DFT results

Ir₃Si₅ (#14), Ge-on-Si substitution (Ge_Si), site 4e, (x, y, z) = (0.45, 0.22, 0.31), μ limit with the lowest defect E_form by r2SCAN with HSE06 band edges => ΔHf (EF = E_VBM + Eg/2) 0.02 eV
breyite (CaSiO3) (P-1) by r2SCAN => dNN(Si–O) 1.59 Å, dNN(Ca–O) 2.28 Å
Li₂W₂O₇ (#2) by TASK => TASK-calculated energy separation between the lowest direct gap and the fundamental gap 0.06 eV
TlCdCl₃ (#62) by r2SCAN+rVV10 => average QTAIM atomic volume of Tl 28.8 Å³, average QTAIM atomic volume of Cd 15.9 Å³, average QTAIM atomic volume of Cl 28.0 Å³
BiTe (#6) by r2SCAN+rVV10 => shear modulus 14 GPa, modulus of elasticity 37 GPa
Li₂Ca₃NiO₆ (#12) by HSE06 => theoretical band gap Eg 2.4 eV
C₅H₆ClN₃O₂ (#2) by r2SCAN+rVV10 => formation energy per atom -0.1 eV/atom
Mn₈Sn (#139) by OFR2 => near-Fermi-level density of states (DOS, window half-width ≈ 0.2 eV) 1.097 states/eV per atom
Ag₂ZnSnS₄(0 0 1) surface (#121) by r2SCAN+rVV10 => CBM depth below vacuum (semi-local functional) 4.51 eV, surface semi-local DFT ionization potential (IP) 5.16 eV
CrMoF₆(011̄2) surface (#148), F-terminated, with 2 F beneath, from the bulk band edges by HSE06 => CBM depth below vacuum 5.1 eV
MnPtS₄ (#12) by r2SCAN+rVV10 => centroid of the Mn-projected phonon DOS 224 1/cm, centroid of the Pt-projected phonon DOS 145 1/cm, centroid of the S-projected phonon DOS 276 1/cm
BaCrSn2Cl8 (P-1) by r2SCAN+U+rVV10 => energy separation to the next valence band of the same spin 0.58 eV
CrNi₂Ir(0 0 1) surface (#119), CrNi-terminated, with NiIr beneath by r2SCAN => E_vac − EF 4.6 eV
Ga₃Bi (#99), Si-on-Ga substitution (Si_Ga) (next to 4 Bi and 4 Ga), 1 out of 24 by PBEsol => a 4.010 Å, cell parameter along the c axis 5.421 Å, mean distance between the dopant and its 8 nearest neighbours 2.884 Å, change in cell volume per atom -0.259 %
K2IrF6 (P-3m1), (01-11) surface, ending in 2 F over F by r2SCAN => m_loc of the uppermost Ir sites 0.50 μ_B
SrCuGe(1 1 0) surface (#109), 7.6 Å thick film by HSEsol => near-Fermi-level density of states (DOS, window half-width ≈ 0.2 eV) 0.522 states/eV per atom
Ca₂GaGeN (#11) by HSE06 + SOC => S_undoped(300 K) with DOS scattering 695 μV K⁻¹, S_undoped(600 K) with DOS scattering 373 μV K⁻¹, S_undoped(900 K) with DOS scattering 266 μV K⁻¹
BaSrNBr (#160) by vdW-DF2 => cell volume per atom 28 A^3/atom
Sr2MgSb2 (Cmc21), at 300 K by r2SCAN+rVV10 => upper cut-off frequency enclosing 50% of the integrated spectral thermal conductivity κ(ω) 37 1/cm, upper cut-off frequency enclosing 90% of the integrated spectral thermal conductivity κ(ω) 90 1/cm
amorphous Sb₃₁As₁₉Se₅₀ by r2SCAN+rVV10 (remark: a learned potential made the glass) => ε∞ 11.3, εs 25.5
Tl₄SiSe₄ (#15) by HSE06 => theoretical smallest direct gap 1.97 eV, theoretical band gap with SOC 1.53 eV, theoretical direct gap Eg,dir with spin-orbit coupling included 1.75 eV; vs experiment: Tl4SiSe4 (phase not stated): band gap = 1.7 eV
Sr₁₀Nb₅O₁₄N₅ (#12) by r2SCAN => formation energy per atom -2.5 eV/atom
Cu2MgO3 (Pmmn) by r2SCAN => formation energy per atom -1.5 eV/atom
zinc-blende InAs (F-43m), (100) surface, ending in half a plane of In over As, from the bulk band edges by r2SCAN+rVV10 => surface IP 4.8 eV; vs experiment: InAs (F-43m): surface ionisation energy = 5.42 eV
Hg₃ZnS₃Se (#156), in the Cd₃ZnS₃Se lattice by PBEsol => lowest Γ-point phonon frequency excluding acoustic modes (imaginary reported as negative) 14.21 1/cm
NdNpO₄ (#166) by r2SCAN => m*_DOS (electrons) 4.4 mₑ, conduction band effective density of states Nc at 300 K 2.3e+20 cm⁻³, gap to the next-higher conduction band in the same spin channel 0.15 eV, energy of the opposite-spin conduction band minimum above the CBM 0.67 eV, effective mass (holes) 2.0 mₑ, hole DOS effective mass 1.3 mₑ
NiPdTe2 (P-1) by r2SCAN => ε2^inter(0.5 eV) 57, ε2^inter(0.75 eV) 41, ε2^inter(1 eV) 33, ε2^inter(1.25 eV) 28, ε2^inter(1.5 eV) 23, ε2^inter(2 eV) 13
Ta₆MoPt (#139) by r2SCAN => 5d-projected local density of states at the Fermi level per eV per tantalum atom 0.48, 4d-projected local density of states at the Fermi level per eV per molybdenum atom 0.42, 5d-projected local density of states at the Fermi level per eV per platinum atom 0.49
MnNi₆Al (#123) by r2SCAN => wavelength of the dip in R(λ) 700 nm, dip reflectivity R_dip 57 %
Ca2Cu2Zn15 (R-3m) by r2SCAN => spectral reflectance R(λ) at 450 nm 67 %, spectral reflectance R(λ) at 550 nm 64 %, spectral reflectance R(λ) at 633 nm 68 %, spectral reflectance R(λ) at 650 nm 69 %
Au₂ZnGeTe₄ (#82) by r2SCAN+D3(BJ) (remark: doubtful: it includes the strain energy of another functional's geometry) => formation energy per atom -0.1 eV/atom
Ba₂YInO₅ (#36) by r2SCAN => dNN(In–O) 2.06 Å, dNN(Y–O) 2.24 Å, dNN(Ba–O) 2.58 Å